r2SCAN+U gives triclinic CaFeO3 (P-1) a field gradient Vzz (Ca) of 3.73 ×10²¹ V/m², a field gradient's asymmetry (Ca) of 0.61, a quadrupole coupling size (Ca) of 3.68 MHz and a highest NQR line (Ca) of 0.758 MHz. r2SCAN+rVV10 predicts that SrLaI4 (C2/c) has a field gradient Vzz (Sr) of -1.93 ×10²¹ V/m², a field gradient's asymmetry (Sr) of 0.57, a quadrupole coupling size (Sr) of 14.2 MHz, a highest NQR line (Sr) of 2.30 MHz, a field gradient Vzz (La) of -8.58 ×10²¹ V/m² and a field gradient's asymmetry (La) of 0.49. r2SCAN predicts that tetragonal SrY2Ga2 (P4/mbm) has a field gradient Vzz (Y) of 6.50 ×10²¹ V/m² and a field gradient's asymmetry (Y) of 0.10. r2SCAN predicts that tetragonal RuIrO4 (I4_1md) has a field gradient Vzz (Ru) of 11.4 ×10²¹ V/m², a quadrupole coupling size (Ru) of 127 MHz and a highest NQR line (Ru) of 35.3 MHz. r2SCAN gives orthorhombic NiPt6Ge (Fmmm) a field gradient Vzz (Ni) of 1.76 ×10²¹ V/m², a field gradient's asymmetry (Ni) of 0.64, a quadrupole coupling size (Ni) of 6.90 MHz, a highest NQR line (Ni) of 3.68 MHz, a field gradient Vzz (Ge) of -2.82 ×10²¹ V/m² and a field gradient's asymmetry (Ge) of 0.49. r2SCAN gives orthorhombic Ag3Au2Zn2 (Immm) a field gradient Vzz (Zn) of 5.56 ×10²¹ V/m², a field gradient's asymmetry (Zn) of 0.61, a quadrupole coupling size (Zn) of 16.4 MHz and a highest NQR line (Zn) of 4.63 MHz. r2SCAN predicts that orthorhombic Eu2BiVO6 (Cmc2_1) has a field gradient Vzz (Eu) of 9.77 ×10²¹ V/m², a field gradient's asymmetry (Eu) of 1, a quadrupole coupling size (Eu) of 213 MHz, a highest NQR line (Eu) of 56.5 MHz, a field gradient Vzz (Bi) of -27.1 ×10²¹ V/m² and a field gradient's asymmetry (Bi) of 0.28. r2SCAN gives orthorhombic La2Rh2Al (Immm) a field gradient Vzz (La) of 6.29 ×10²¹ V/m², a field gradient's asymmetry (La) of 0.74, a quadrupole coupling size (La) of 31.3 MHz, a highest NQR line (La) of 6.32 MHz, a field gradient Vzz (Rh) of 12.1 ×10²¹ V/m² and a field gradient's asymmetry (Rh) of 0.72. r2SCAN predicts that SmCdB5O10 (P21/c) has a field gradient Vzz (Cd) of 6.75 ×10²¹ V/m² and a field gradient's asymmetry (Cd) of 0.71. r2SCAN+rVV10 predicts that Eu4OBr6 (P63mc) has a field gradient Vzz (O) of 0.57 ×10²¹ V/m², a field gradient's asymmetry (O) of 0.00, a quadrupole coupling size (O) of 0.352 MHz and a highest NQR line (O) of 0.106 MHz. r2SCAN gives Pt9InSb2 (P4/mmm) a field gradient Vzz (In) of 0.60 ×10²¹ V/m², a field gradient's asymmetry (In) of 0.00, a quadrupole coupling size (In) of 11.1 MHz, a highest NQR line (In) of 1.85 MHz, a field gradient Vzz (Sb) of 0.96 ×10²¹ V/m² and a field gradient's asymmetry (Sb) of 0.00. r2SCAN gives tetragonal La4Ni2Ru (I-42d) a field gradient Vzz (La) of 5.90 ×10²¹ V/m², a field gradient's asymmetry (La) of 0.88, a quadrupole coupling size (La) of 29.4 MHz, a highest NQR line (La) of 5.78 MHz, a field gradient Vzz (Ni) of -7.21 ×10²¹ V/m² and a field gradient's asymmetry (Ni) of 0.16. r2SCAN+U gives triclinic CaCoO3 (P-1) a field gradient Vzz (Ca) of 2.35 ×10²¹ V/m², a field gradient's asymmetry (Ca) of 0.72, a quadrupole coupling size (Ca) of 2.32 MHz and a highest NQR line (Ca) of 0.469 MHz. r2SCAN gives monoclinic Hf2Nb3P2 (C2/m) a field gradient Vzz (Hf) of -14.0 ×10²¹ V/m², a field gradient's asymmetry (Hf) of 0.42, a quadrupole coupling size (Hf) of 1141 MHz, a highest NQR line (Hf) of 240 MHz, a field gradient Vzz (P) of 2.30 ×10²¹ V/m² and a field gradient's asymmetry (P) of 0.58. r2SCAN+rVV10 predicts that orthorhombic GeI3Cl (Pmn2_1) has a field gradient Vzz (Ge) of 1.13 ×10²¹ V/m², a field gradient's asymmetry (Ge) of 0.32, a quadrupole coupling size (Ge) of 5.35 MHz, a highest NQR line (Ge) of 0.884 MHz, a field gradient Vzz (Cl) of 25.0 ×10²¹ V/m² and a field gradient's asymmetry (Cl) of 0.05. r2SCAN gives tetragonal Co2AlSi (P4/mmm) a field gradient Vzz (Co) of -1.50 ×10²¹ V/m², a field gradient's asymmetry (Co) of 0.10, a quadrupole coupling size (Co) of 15.3 MHz, a highest NQR line (Co) of 3.27 MHz, a field gradient Vzz (Al) of -1.12 ×10²¹ V/m² and a field gradient's asymmetry (Al) of 0.00.